Within DFT-PBE, Lu2TaNbO8 (P2) is found to have a unit-cell volume of 146.9 Å³ and a number of formula units Z of 1. Within r2SCAN+U, lithium nickel iron oxide (Li4Ni3Fe4O11) (Cm, No. 8) is found to have a cell volume (44 atoms) of 401.7 Å³.